crystal  space group  system  functional  remark  result
Ag$_{0.25}$Cu$_{0.75}$GaS$_2$  I-42d, tetragonal  random solid solution  r2SCAN  -  energy of formation -0.68 eV/atom
PuCa$_6$O$_8$  Fm-3m, cubic  -  r2SCAN  -  electron density of states mass 4.2 m_e; effective density of conduction states at 300 K 2.1e+20 per cm³; distance to the next conduction band of its spin 0.15 eV; distance to the conduction bottom of the other spin 1.02 eV; hole density of states mass 14 m_e; effective density of valence states at 300 K 1.3e+21 per cm³
VLi$_2$NaBr$_6$  R3, rhombohedral  -  r2SCAN+U+rVV10 shifted to the HSE06 gap  -  calculated onset above band gap 0.09 eV; onset of direct absorption at 10 per μm 4.30 eV; direct absorption at 589 nm 0.00 per μm; efficiency of an ideal solar cell 0.5 μm thick by direct absorption 9.3 %
Cr$_8$Mn$_3$CuS$_{16}$  R3m, rhombohedral  -  r2SCAN  -  states at the Fermi level per eV per atom of its element (Cu 3d) 0.71; states at the Fermi level per eV per atom of its element (Mn 3d) 0.16; states at the Fermi level per eV per atom of its element (Cr 3d) 0.15; states at the Fermi level per eV per atom of its element (S 3p) 0.26
rucklidgeite (Bi$_2$PbTe$_4$)  R-3m, rhombohedral  p-type carriers  r2SCAN + SOC  The undoped crystal's own electrons and holes change the coefficient by 10 μV/K or more up to 10¹⁹ per cm³ at 300 K, up to 10²⁰ at 600 K and up to 10²⁰ at 900 K, and the second set's often at heavier doping and lower temperature too. Those values hang on the gap, and on giving electrons and holes the same relaxation time. r2SCAN usually makes a gap too narrow. HSE06 gives these bands a gap of 0.11 eV  highest power factor over relaxation time (300 K) 18 ×10¹⁰ W/(m K² s); highest power factor over relaxation time (600 K) 38 ×10¹⁰ W/(m K² s)
Pt$_4$Rh$_3$Ni$_2$  C2/m, monoclinic  -  r2SCAN  -  elastic constant (C46) 4.1 GPa
HfY$_2$O$_5$  Cmcm, orthorhombic  -  r2SCAN  -  share of the positive part of the expansion at 300 K that modes with a negative Grüneisen parameter cancel, by r2SCAN 11 %; mean linear thermal expansion at 300 K in the full quasi-harmonic approximation by r2SCAN 4.3 10⁻⁶/K
CoVB$_3$  Cmcm, orthorhombic  -  r2SCAN  -  energy of formation -0.60 eV/atom
Sr$_3$Zr$_2$TiB$_6$O$_{18}$  P-1, triclinic  -  r2SCAN  -  electronic permittivity by r2SCAN 3.37
ZrVGe  P4/nmm  -  r2SCAN  -  plasma frequency 3.22 eV; rms Fermi velocity 3.93 ×10⁵ m/s; resistivity times mean free path 19.6 ×10⁻¹⁶ Ω m²; lowest plasma frequency 1.95 eV; highest plasma frequency 3.69 eV; resistivity times mean free path along best axis 15.1 ×10⁻¹⁶ Ω m²
HfAu5  C2/m  -  r2SCAN  -  wavelength (dip in reflectance) 500 nm; reflectance (dip in reflectance) 45 %
GaBiCaB$_2$O$_7$  Cmm2, orthorhombic  -  r2SCAN  signs depend on the cell's orientation  electrons' part of the Pockels coefficient (r51) -0.48 pm/V; electrons' part of the Pockels coefficient (r13) -0.47 pm/V; electrons' part of the Pockels coefficient (r42) 0.10 pm/V; electrons' part of the Pockels coefficient (r23) 0.10 pm/V; electrons' part of the Pockels coefficient (r33) 0.13 pm/V